First-principles data

When Y3Ni2In3 in P-62m is calculated with r2SCAN meta-GGA, the unit cell volume (Z = 1) is 176.2 Å³ and the volume per atom is 22.03 Å³. We ran DFT (PBEsol) on TiCrIr2 in I4/mmm and found that its unit cell volume (Z = 2) is 111.0 Å³. We ran optB88-vdW on Ta1 Zr2 in P3m1 and found that its unit cell volume (12 atoms) is 252.6 Å³. We ran optPBE-vdW on SrCdSi in P63/mmc and found that its unit cell volume (Z = 2) is 161.9 Å³. We ran vdW-DF3-opt1 on Ag3 Cs4 Cu1 O4 in Fmm2 and found that its unit cell volume is 1215 Å³, its number of atoms in the cell is 48 and its volume per atom is 25.32 Å³. When TiSe in I41md is calculated with r2SCAN meta-GGA, the unit cell volume is 136.6 Å³, the number of formula units Z is 4 and the volume per atom is 17.08 Å³. We ran rVV10 on C₁₈H₁₂P₄ in P-1 and found that its unit cell volume (34 atoms) is 425.7 Å³. We ran r2SCAN meta-GGA on anticotunnite rubidium sulphide and found that its unit cell volume (Z = 4) is 422.3 Å³. When PbZn3Se2Te2 in Cm is calculated with MACE-MPA-0 (machine-learned potential), the unit cell volume is 478.3 Å³ and the number of atoms in the cell is 16. We ran r2SCAN+U on Ag1 F6 U1 in Ia-3 and found that its unit cell volume is 1007 Å³ and its number of formula units Z is 8. When Na3LiCl3Br in P4/mmm is calculated with BEEF-vdW, the unit cell volume (8 atoms) is 183.6 Å³. When Zr2Br3Cl5 in P1 is calculated with DFT-LDA, the unit cell volume is 269.9 Å³, the number of atoms in the cell is 10 and the volume per atom is 26.99 Å³.